Calculated properties

formula & space group & functional & result \\
\hline
TiV5Ga2 & P-4m2 & r2SCAN & 3d orbital population per Ti atom (occupied states) 2.9; titanium 3d band centre (filled states only, Fermi level at zero) -1.63 eV; 3d orbital population per V atom (occupied states) 3.9; vanadium 3d band centre (filled states only, Fermi level at zero) -1.50 eV; 4s orbital population per Ga atom (occupied states) 1.2; gallium 4s band centre (filled states only, Fermi level at zero) -7.23 eV \\
La3Cu4Zn4 & Immm, No. 71 & r2SCAN & 3d orbital population per Zn atom (occupied states) 9.9; zinc 3d band centre (filled states only, Fermi level at zero) -7.36 eV \\
LiLaW2O8 & P-1, No. 2 & r2SCAN & 2p orbital population per O atom (occupied states) 4.8; barycentre of the filled part of the O 2p band referenced to the valence band edge E_v -1.97 eV \\
Al2Am6SiS14 & P3, No. 143 & r2SCAN & 3p orbital population per Al atom (occupied states) 1.6; 6d orbital population per Am atom (occupied states) 1.9; 5f orbital population per Am atom (occupied states) 6.4; barycentre of the filled part of the Am 5f band referenced to the valence band edge E_v -0.88 eV; 3p orbital population per Si atom (occupied states) 2.1; 3p orbital population per S atom (occupied states) 4.6 \\
TiGeO4 & P21/c & r2SCAN & 2p orbital population per O atom (occupied states) 4.9; barycentre of the filled part of the O 2p band referenced to the valence band edge E_v -3.07 eV \\
(NH4)2PuCl6 & Fm-3m, No. 225 & r²SCAN+rVV10 & 5f orbital population per Pu atom (occupied states) 5.0; barycentre of the filled part of the Pu 5f band referenced to the valence band edge E_v -0.90 eV; 3p orbital population per Cl atom (occupied states) 5.4; barycentre of the filled part of the Cl 3p band referenced to the valence band edge E_v -2.37 eV \\
Nb2Co & I4/mcm, No. 140 & r2SCAN & 4d orbital population per Nb atom (occupied states) 4.3; niobium 4d band centre (filled states only, Fermi level at zero) -2.16 eV; 3d orbital population per Co atom (occupied states) 7.8; cobalt 3d band centre (filled states only, Fermi level at zero) -2.13 eV \\
Co2CrTe6 & R3, No. 146 & r2SCAN & 3d orbital population per Co atom (occupied states) 8.0; cobalt 3d band centre (filled states only, Fermi level at zero) -1.71 eV; 3d orbital population per Cr atom (occupied states) 5.0; chromium 3d band centre (filled states only, Fermi level at zero) -2.17 eV; 5s orbital population per Te atom (occupied states) 1.9; tellurium 5s band centre (filled states only, Fermi level at zero) -11.46 eV \\
Ag2CoPdF6 & P-1, No. 2 & r²SCAN+U & 2p orbital population per F atom (occupied states) 5.7; barycentre of the filled part of the F 2p band referenced to the valence band edge E_v -4.45 eV \\
K3CeCu2Cl9 & C2/m, No. 12 & r²SCAN+rVV10 & 3p orbital population per K atom (occupied states) 6.0; potassium 3p band centre (filled states only, Fermi level at zero) -13.76 eV; 5d orbital population per Ce atom (occupied states) 1.8; 4f orbital population per Ce atom (occupied states) 1.4; 3d orbital population per Cu atom (occupied states) 9.6 \\
BaBiTe2F & P4/nmm & r²SCAN+rVV10 & 5p orbital population per Ba atom (occupied states) 6.0; barycentre of the filled part of the Ba 5p band referenced to the valence band edge E_v -12.19 eV; 6s orbital population per Bi atom (occupied states) 1.9; barycentre of the filled part of the Bi 6s band referenced to the valence band edge E_v -10.74 eV; 6p orbital population per Bi atom (occupied states) 2.5; barycentre of the filled part of the Bi 6p band referenced to the valence band edge E_v -3.18 eV \\
YRhBi2 & I4/mmm, No. 139 & r²SCAN+rVV10 & 6p orbital population per Bi atom (occupied states) 3.3; bismuth 6p band centre (filled states only, Fermi level at zero) -3.20 eV \\
FePt4ZnGa2 & P4/mmm, No. 123 & r2SCAN & 4s orbital population per Ga atom (occupied states) 1.2; gallium 4s band centre (filled states only, Fermi level at zero) -7.95 eV; 4p orbital population per Ga atom (occupied states) 2.5; gallium 4p band centre (filled states only, Fermi level at zero) -4.80 eV \\
arsenopyrite-type RhP2 & P21/c & r2SCAN & 4d orbital population per Rh atom (occupied states) 8.1; barycentre of the filled part of the Rh 4d band referenced to the valence band edge E_v -3.62 eV; 3p orbital population per P atom (occupied states) 3.4; barycentre of the filled part of the P 3p band referenced to the valence band edge E_v -4.02 eV \\
K3BiSc2Se6 & C2/m & r²SCAN+rVV10 & 4p orbital population per Se atom (occupied states) 4.9; barycentre of the filled part of the Se 4p band referenced to the valence band edge E_v -1.76 eV \\
Cs3W2OCl10 & I4/mmm & r²SCAN+U+rVV10 & 3p orbital population per Cl atom (occupied states) 5.5; barycentre of the filled part of the Cl 3p band referenced to the valence band edge E_v -2.57 eV \\
VCoGa & P-62m, No. 189 & r2SCAN & 3d orbital population per V atom (occupied states) 3.9; vanadium 3d band centre (filled states only, Fermi level at zero) -2.04 eV; 3d orbital population per Co atom (occupied states) 7.9; cobalt 3d band centre (filled states only, Fermi level at zero) -2.06 eV; 4s orbital population per Ga atom (occupied states) 1.1; gallium 4s band centre (filled states only, Fermi level at zero) -7.70 eV \\
MoFe4Pt5 & P4/mmm, No. 123 & r2SCAN & 4d orbital population per Mo atom (occupied states) 5.2; molybdenum 4d band centre (filled states only, Fermi level at zero) -3.03 eV; 3d orbital population per Fe atom (occupied states) 6.5; iron 3d band centre (filled states only, Fermi level at zero) -3.30 eV; 5d orbital population per Pt atom (occupied states) 9.0; platinum 5d band centre (filled states only, Fermi level at zero) -3.96 eV \\
YCuW2O8 & P-1 & r2SCAN & 4d orbital population per Y atom (occupied states) 1.0; barycentre of the filled part of the Y 4d band referenced to the valence band edge E_v -5.47 eV; 3d orbital population per Cu atom (occupied states) 9.6; barycentre of the filled part of the Cu 3d band referenced to the valence band edge E_v -0.82 eV; 5d orbital population per W atom (occupied states) 3.1; barycentre of the filled part of the W 5d band referenced to the valence band edge E_v -6.45 eV \\
Y8CO4N3 & R-3m & r2SCAN & 4d orbital population per Y atom (occupied states) 1.6; yttrium 4d band centre (filled states only, Fermi level at zero) -3.92 eV; 2p orbital population per C atom (occupied states) 3.3; carbon 2p band centre (filled states only, Fermi level at zero) -2.48 eV; 2p orbital population per O atom (occupied states) 4.9; oxygen 2p band centre (filled states only, Fermi level at zero) -6.12 eV \\
GdAgP4O12 & P21/c, No. 14 & r2SCAN & 4d orbital population per Ag atom (occupied states) 10; barycentre of the filled part of the Ag 4d band referenced to the valence band edge E_v -0.76 eV; 5d orbital population per Gd atom (occupied states) 1.1; barycentre of the filled part of the Gd 5d band referenced to the valence band edge E_v -4.73 eV; 4f orbital population per Gd atom (occupied states) 7.0; barycentre of the filled part of the Gd 4f band referenced to the valence band edge E_v -3.22 eV \\
FrRbO2 & C2/c, No. 15 & r²SCAN+rVV10 & 4p orbital population per Rb atom (occupied states) 6.0; barycentre of the filled part of the Rb 4p band referenced to the valence band edge E_v -11.33 eV; 2p orbital population per O atom (occupied states) 4.7; barycentre of the filled part of the O 2p band referenced to the valence band edge E_v -2.59 eV \\
Ti2VPd9 & P4/mmm, No. 123 & r2SCAN & 3d orbital population per Ti atom (occupied states) 2.6; titanium 3d band centre (filled states only, Fermi level at zero) -2.72 eV; 3d orbital population per V atom (occupied states) 3.6; vanadium 3d band centre (filled states only, Fermi level at zero) -1.84 eV; 4d orbital population per Pd atom (occupied states) 9.3; palladium 4d band centre (filled states only, Fermi level at zero) -3.30 eV \\
Rb2TlAgBr4 & Cmcm & r²SCAN+rVV10 & 4p orbital population per Rb atom (occupied states) 6.0; barycentre of the filled part of the Rb 4p band referenced to the valence band edge E_v -9.21 eV; 6s orbital population per Tl atom (occupied states) 2.0; barycentre of the filled part of the Tl 6s band referenced to the valence band edge E_v -3.56 eV; 6p orbital population per Tl atom (occupied states) 0.8; 4d orbital population per Ag atom (occupied states) 9.9 \\